{"compound": "CsRbLi2SiO4", "space_group": "P-1", "method": "MACE-MPA-0+D3(BJ) (machine-learned potential)", "unit cell volume (Z = 2) [Å³]": 269.8, "volume per atom [Å³]": 14.99}
{"compound": "Ti3Ru3AsP2", "space_group": "P-62c", "method": "r2SCAN+rVV10", "volume of the unit cell (18 atoms) [Å³]": 250.9, "volume per atom [Å³]": 13.94}
{"compound": "VF5", "space_group": "P4/n", "method": "vdW-DF2", "volume of the conventional unit cell [Å³]": 166.4, "number of atoms in the cell": 12}
{"compound": "Pt4Se7S", "space_group": "P3m1", "method": "r2SCAN+D3(BJ)", "volume of the unit cell [Å³]": 249.4, "number of formula units Z": 1}
{"compound": "GaBP2", "space_group": "P-4m2", "method": "PET-OMat-S (machine-learned potential)", "volume of the conventional unit cell (8 atoms) [Å³]": 127.2}
{"compound": "Sr2MgWO6", "space_group": "P-1", "method": "PET-OMAD-S (machine-learned potential)", "unit cell volume [Å³]": 122.8, "number of formula units Z": 1, "volume per atom [Å³]": 12.28}
{"compound": "Al2RuO6", "space_group": "P321", "method": "r2SCAN", "conventional cell volume [Å³]": 681.1, "number of formula units Z": 8}
{"compound": "InGa2AlSbAs3", "space_group": "Amm2", "method": "r2SCAN", "cell volume V [Å³]": 411.8, "number of atoms in the cell": 16, "volume per atom [Å³]": 25.73}